First-principles data

Task: estimate the DFT-r2SCAN result for Mg₂Pd₃Pt (Cmmm).
Answer: plasma frequency ω_p 5.08 eV, RMS Fermi velocity 6.02 ×10⁵ m/s, bulk resistivity × electron mean free path 12.7 ×10⁻¹⁶ Ω m², ω_p,min 4.26 eV, largest intraband plasma frequency 5.81 eV and product of bulk resistivity and mean free path (ρ_0λ) along the optimal axis 10.4 ×10⁻¹⁶ Ω m²

Q: What does DFT-r2SCAN give for PuRuB₄ (Cmmm)?
A: The plasma frequency ω_p is 1.71 eV, the RMS Fermi velocity is 1.77 ×10⁵ m/s, the bulk resistivity × electron mean free path is 36.5 ×10⁻¹⁶ Ω m², the ω_p,min is 1.25 eV, the largest intraband plasma frequency is 1.91 eV and the product of bulk resistivity and mean free path (ρ_0λ) along the optimal axis is 23.2 ×10⁻¹⁶ Ω m².

Q: What does r²SCAN+rVV10 give for Hg₃OsF₆ (C2/m)?
A: The plasma frequency ω_p is 5.58 eV, the RMS Fermi velocity is 15.4 ×10⁵ m/s, the bulk resistivity × electron mean free path is 24.4 ×10⁻¹⁶ Ω m², the largest intraband plasma frequency is 6.88 eV and the product of bulk resistivity and mean free path (ρ_0λ) along the optimal axis is 16.0 ×10⁻¹⁶ Ω m².

Task: estimate the DFT-r2SCAN result for Hf4PtAg (P4/mmm).
Answer: plasma frequency ω_p 3.87 eV, RMS Fermi velocity 4.60 ×10⁵ m/s, bulk resistivity × electron mean free path 16.3 ×10⁻¹⁶ Ω m², ω_p,min 2.65 eV, largest intraband plasma frequency 4.36 eV and product of bulk resistivity and mean free path (ρ_0λ) along the optimal axis 13.0 ×10⁻¹⁶ Ω m²

Q: What does DFT-r2SCAN give for Ti₂ZnGa₃ (Cmmm)?
A: The plasma frequency ω_p is 4.45 eV, the RMS Fermi velocity is 5.22 ×10⁵ m/s, the bulk resistivity × electron mean free path is 13.5 ×10⁻¹⁶ Ω m², the ω_p,min is 3.78 eV, the largest intraband plasma frequency is 5.20 eV and the product of bulk resistivity and mean free path (ρ_0λ) along the optimal axis is 9.89 ×10⁻¹⁶ Ω m².

Task: estimate the DFT-r2SCAN result for TaFe3 (R3m).
Answer: plasma frequency ω_p 2.94 eV, RMS Fermi velocity 2.48 ×10⁵ m/s, bulk resistivity × electron mean free path 15.7 ×10⁻¹⁶ Ω m², ω_p,min 2.65 eV, largest intraband plasma frequency 3.07 eV and product of bulk resistivity and mean free path (ρ_0λ) along the optimal axis 14.5 ×10⁻¹⁶ Ω m²

Task: estimate the DFT-r2SCAN result for ScMnRu2 (P4/mmm).
Answer: plasma frequency ω_p 5.92 eV, RMS Fermi velocity 5.38 ×10⁵ m/s, bulk resistivity × electron mean free path 8.14 ×10⁻¹⁶ Ω m², ω_p,min 5.77 eV, largest intraband plasma frequency 6.21 eV and product of bulk resistivity and mean free path (ρ_0λ) along the optimal axis 7.35 ×10⁻¹⁶ Ω m²

Task: estimate the DFT-r2SCAN result for FeCoPdPt (I-4m2).
Answer: plasma frequency ω_p 5.95 eV, RMS Fermi velocity 6.41 ×10⁵ m/s, bulk resistivity × electron mean free path 11.4 ×10⁻¹⁶ Ω m², ω_p,min 5.88 eV, largest intraband plasma frequency 6.08 eV and product of bulk resistivity and mean free path (ρ_0λ) along the optimal axis 10.6 ×10⁻¹⁶ Ω m²

Q: What does DFT-r2SCAN give for Sc₃Pt₁₂Al (P4/mmm)?
A: The plasma frequency ω_p is 3.90 eV, the RMS Fermi velocity is 3.66 ×10⁵ m/s, the bulk resistivity × electron mean free path is 12.9 ×10⁻¹⁶ Ω m², the ω_p,min is 3.04 eV, the largest intraband plasma frequency is 4.27 eV and the product of bulk resistivity and mean free path (ρ_0λ) along the optimal axis is 11.0 ×10⁻¹⁶ Ω m².

Task: estimate the DFT-r2SCAN result for MgCu2-type SrPt₂.
Answer: plasma frequency ω_p 4.44 eV, RMS Fermi velocity 4.66 ×10⁵ m/s and bulk resistivity × electron mean free path 12.8 ×10⁻¹⁶ Ω m²

Task: estimate the r²SCAN+rVV10 result for BaPdBi₂ (Cmcm).
Answer: plasma frequency ω_p 3.45 eV, RMS Fermi velocity 6.76 ×10⁵ m/s, bulk resistivity × electron mean free path 29.3 ×10⁻¹⁶ Ω m², ω_p,min 2.22 eV, largest intraband plasma frequency 4.30 eV and product of bulk resistivity and mean free path (ρ_0λ) along the optimal axis 19.1 ×10⁻¹⁶ Ω m²

Task: estimate the DFT-r2SCAN result for Zr₅Ru₄Zn (P4/mmm).
Answer: plasma frequency ω_p 2.69 eV, RMS Fermi velocity 5.23 ×10⁵ m/s, bulk resistivity × electron mean free path 39.1 ×10⁻¹⁶ Ω m², ω_p,min 1.80 eV, largest intraband plasma frequency 3.04 eV and product of bulk resistivity and mean free path (ρ_0λ) along the optimal axis 32.2 ×10⁻¹⁶ Ω m²

Task: estimate the DFT-r2SCAN result for Y₅Ge₄ (Cmce).
Answer: plasma frequency ω_p 2.21 eV, RMS Fermi velocity 3.33 ×10⁵ m/s, bulk resistivity × electron mean free path 35.8 ×10⁻¹⁶ Ω m², ω_p,min 0.68 eV, largest intraband plasma frequency 2.71 eV and product of bulk resistivity and mean free path (ρ_0λ) along the optimal axis 23.9 ×10⁻¹⁶ Ω m²

Q: What does DFT-r2SCAN give for TmOs₂Si₂ (I4/mmm)?
A: The plasma frequency ω_p is 4.78 eV, the RMS Fermi velocity is 5.28 ×10⁵ m/s, the bulk resistivity × electron mean free path is 11.9 ×10⁻¹⁶ Ω m², the ω_p,min is 4.46 eV, the largest intraband plasma frequency is 5.35 eV and the product of bulk resistivity and mean free path (ρ_0λ) along the optimal axis is 9.46 ×10⁻¹⁶ Ω m².

Q: What does DFT-r2SCAN give for Sc₃FeC₄ (Immm)?
A: The plasma frequency ω_p is 2.13 eV, the RMS Fermi velocity is 2.14 ×10⁵ m/s, the bulk resistivity × electron mean free path is 28.8 ×10⁻¹⁶ Ω m², the ω_p,min is 1.53 eV, the largest intraband plasma frequency is 2.61 eV and the product of bulk resistivity and mean free path (ρ_0λ) along the optimal axis is 21.4 ×10⁻¹⁶ Ω m².

Task: estimate the DFT-r2SCAN result for Pd₂PtZn₆ (C2/c).
Answer: plasma frequency ω_p 5.47 eV, RMS Fermi velocity 8.71 ×10⁵ m/s, bulk resistivity × electron mean free path 15.4 ×10⁻¹⁶ Ω m², ω_p,min 4.07 eV, largest intraband plasma frequency 6.24 eV and product of bulk resistivity and mean free path (ρ_0λ) along the optimal axis 12.3 ×10⁻¹⁶ Ω m²